Computed values

| Compound | Symmetry | Functional | Remark | Result |
|---|---|---|---|---|
| hcp Zn | P63/mmc, #194 | DFT (LDA) | - | volume of the conventional unit cell (2 atoms) 26.75 Å³ |
| Ta7Nb5 | Cmmm | DFT-r2SCAN | - | cell volume V (24 atoms) 432.7 Å³ |
| TiAl2 | P21/m, #11 | DFT-PBEsol | doubtful: it relaxed to a cell whose proportions differ from the given one's by over 8% | cell volume (Z = 2) 94.97 Å³ |
| alpha-Sr2VO4 | - | PET-OMat-S (machine-learned potential) | - | cell volume V (14 atoms) 193.9 Å³ |
| AuScSSe | R3m, #160 | DFT-PBE | - | conventional cell volume (hexagonal axes) 248.2 Å³; number of atoms in the cell 12 |
| cubic MgZrF6 | - | SCAN | - | unit cell volume (32 atoms) 497.0 Å³ |
| ilmenite-type ZnGeO3 | R-3 | rigid-ion Morse (force field) | - | unit cell volume (hexagonal axes, 30 atoms) 291.8 Å³ |
| Ba4Lu3HO7I2 | P21, #4 | DFT-r2SCAN | - | volume of the unit cell 710.3 Å³; number of atoms in the cell 34; volume per atom 20.89 Å³ |
| Sr2Mn2CP2 | C2/m, #12 | PET-OMat-S (machine-learned potential) | - | unit cell volume (Z = 2) 251.1 Å³ |
| ordered In0.5Ga0.5Sb0.5As0.5 | R3m, #160 | DFT-PBE | - | conventional cell volume (hexagonal axes) 358.0 Å³; number of atoms in the cell 12 |
| Sr2V3O8 | C2/m, #12 | MACE-MPA-0 (machine-learned potential) | - | volume of the conventional unit cell 356.7 Å³; number of atoms in the cell 26 |
| CdZn3Se3Te | R3m, #160 | Stillinger-Weber (force field) | - | unit-cell volume (hexagonal axes) 607.4 Å³; number of formula units Z 3; volume per atom 25.31 Å³ |
| Sc4AsS3 | I4/mmm, #139 | DFT-r2SCAN | - | cell volume (Z = 2) 294.7 Å³ |
| Sr2MnTeO6 | Fm-3m, #225 | MACE-MPA-0 (machine-learned potential) | not the ground state | unit cell volume 549.2 Å³; number of atoms in the cell 40 |
| Sr3Sn2O7 | Cmmm, #65 | rigid-ion Morse (force field) | - | unit cell volume (Z = 2) 343.1 Å³ |
| Zr2Ni9Sn | P4/mmm, #123 | DFT-r2SCAN | - | cell volume V 152.6 Å³; number of formula units Z 1 |